Calculated properties

Rb3OsH7 (Fmm2) by DFT-r2SCAN => splitting of the top two valence bands 0.00 eV
AgZnAlSe3 (silver zinc aluminum selenide) (Cm) by DFT-PBEsol => isotropic aggregate VS 2.039 km s⁻¹, elastic-constant Debye temperature TD 238.1 K
Ta2NiSe5 (Cmcm) by r2SCAN+rVV10 => mean Bader effective charge QB of Ni 0.06 e, mean Bader effective charge QB of Ta 1.81 e, mean Bader effective charge QB of Se -0.73 e
SrCaLa2 (R3m) by DFT-r2SCAN => V/N 44 Å^3/atom
C12H12N8NiO (P-1) by r2SCAN+rVV10 => main component Vzz of the EFG tensor at O -12.5 ×10²¹ V/m², O-site field-gradient asymmetry parameter 0.83, O NQCC (absolute value) 7.73 MHz, max. NQR freq. (O) 2.10 MHz
ordered Ga0.125Al0.875Sb0.25As0.75 (Pmm2) by DFT-PBEsol => electron band mass 0.08 m₀
RbNa2Au3As2 (R-3m) by r2SCAN shifted to the HSE06 gap + SOC => computed onset–gap separation (E_onset − E_gap) 0.02 eV, direct absorption onset at α = 10 μm⁻¹ 1.24 eV, direct contribution to the absorption coefficient at 589 nm 47 per μm, photovoltaic efficiency limit of a 0.5 μm film from direct optical transitions 6.5 %
Zn3BeSe4 (zinc beryllium selenide) (P-43m), beryllium vacancy, at the chemical potential limit most favorable to the defect by r2SCAN with HSE06 band edges => formation energy at the VBM for charge state +2 1.78 eV, formation energy at the VBM for charge state -1 2.39 eV, formation energy at the VBM for charge state -2 3.42 eV